r2SCAN predicts that As2 Pt1 Si3 (P1, #1) has a highest phonon frequency ω_max of 465 cm-1, a frequency of the uppermost LO branch as q → 0 of 465 cm-1, a mean vibrational frequency of 257 cm-1, a Debye characteristic temperature from the first moment of the phonon spectrum of 492 K, a largest gap in the vibrational density of states (VDOS) of 19 cm-1 and a zero-point energy of 47.7 meV/atom.

HSE06 gives Mo1 Pd1 Se6 Zr1 (P3m1, #156) a theoretical energy gap of 0.00 eV.

optPBE-vdW gives the point defect Si_As (next to 3 Hf and 3 Mn) in As2 Hf1 Mn1 (P-3m1, #164) (1-in-16 replacement) (remark: doubtful) a total spin magnetic moment of the cell of 29.35 μ_B.

r2SCAN gives Au3 Nb12 Ta1 (Pmmm, #47) an absorption cross section per unit volume of a small sphere in water from 400 to 700 nm of 12 μm²/μm³ and an absorption cross section per unit volume of a small sphere in water from 700 to 1350 nm of 3.0 μm²/μm³.

r2SCAN predicts that Hf2 Pt1 V3 (R-3m, #166) has a bare intraband plasma frequency ħω_p of 3.18 eV, a minimum unscreened plasma energy over polarizations of 2.57 eV, a −ε1/ε2 at 633 nm of 0.20, a solar absorptance of an opaque sample of 37 %, a visible light transmission (VLT) through a 10 nm film of 16 % and an average imaginary part of the interband relative permittivity (800–2500 nm) of 52.

r2SCAN shifted to the HSE06 gap predicts that Cu2C2N3H2Br2 (C2/c) has a photon energy at which the direct absorption coefficient reaches 10 μm⁻¹ of 1.71 eV.

HSE06 predicts that Cs2 F6 K1 Ru1 (Fm-3m, #225) has a size of the largest magnetic moment inside any ruthenium atomic sphere of 0.66 μ_B.

r2SCAN+U shifted to the HSE06 gap predicts that Cr1 F7 Pb2 (P21/c, #14) has a refractive index (589 nm, 38° from c) of 1.73, a n (E ∥ b, λ = 589 nm) of 1.75 and a n(589 nm) at 39° from the a axis of 1.75.

r2SCAN gives In1 N3 Y4 (P63/mmc, #194) a ρ_calc of 5.95 g/cm3, a formation energy ΔEcp relative to the most competing phases of 31 meV/atom, a cohesive energy per atom of 5.75 eV/atom and a DOS at EF of 0.23 per eV per atom.

HSE06 with spin–orbit coupling gives electron carriers in As1 Ga1 (P42/mnm, #136) a Seebeck coefficient (1e+18 cm⁻³ doping, 300 K) of -368 μV K⁻¹, a Seebeck coefficient (1e+19 cm⁻³ doping, 300 K) of -182 μV K⁻¹ and a Seebeck coefficient (1e+20 cm⁻³ doping, 300 K) of -58 μV K⁻¹.

HSE06 gives Cl6 Na1 Os1 Tl1 (C2, #5) a theoretical Eg^dir of 1.59 eV.

r2SCAN predicts that Ti3Mo2 (I4/mmm) has a μ0M of 0.083 T and a spin polarization of the density of states at the Fermi level of 2 %.

HSE06 gives Mn1 Ni1 O12 V4 (C2, #5) a high-frequency dielectric constant ε∞ of 4.11, a n of 2.03, a Δn of 0.051, a sub-bandgap reflectance of 0.115 and a clamped-ion polarisability of 29.6 Å³ per formula unit.

r2SCAN gives Hf2 N2 O1 (P1, #1) a Hf–N nearest-neighbor distance of 2.05 Å and a Hf–O nearest-neighbor distance of 2.10 Å.

HSE06 gives O3 Ra1 Tc1 (P63/mmc, #194) a theoretical energy gap of 3.03 eV.

HSE06 gives Cu2 Hg1 In2 S5 (C2221, #20) a ΔEf of -0.56 eV/atom.

PBEsol gives Co1 Cu2 Ni3 (P-3m1, #164) a shear sound speed (polycrystalline) of 3.098 km s⁻¹ and an elastic Debye temperature θD of 468.2 K.

r2SCAN+rVV10 gives the (20-1) surface of Ge2AsTe4 (C2/m) an electron work function of 4.77 eV.

HSE03 predicts that Mg2Ge2Se2STe3 (Cm) has a theoretical energy gap of 0.50 eV.

r2SCAN predicts that Eu2Mg3H10 (C2/m) has a Pugh ratio (K/G) of 1.67, a longitudinal wave velocity of 4.63 km s⁻¹, a shear sound velocity of 2.67 km s⁻¹, a Debye-averaged speed of sound of 2.96 km s⁻¹, a θD of 397 K and an amorphous limit of the lattice thermal conductivity of 1.1 W/(m K).

r2SCAN predicts that Ba2 O2 Se1 Te1 Zn2 (P3m1, #156) has an atomic volume of 24.5 Å³ per atom.

HSE06 predicts that Ga23O27N5 (P1) has a theoretical energy gap of 2.37 eV.

HSE06 predicts that non-crystalline Si–Y–O–N (27.3 at.% Si, 9.1 at.% Y, 54 at.% O and 9.5 at.% N) (remark: a learned potential made the glass) has a theoretical electronic gap counting tail states of 4.884 eV.

HSE06 gives Hf1 Se1 (P-6m2, #187) a lowest optical phonon frequency at Γ (imaginary shown as negative) of 217.0 cm-1.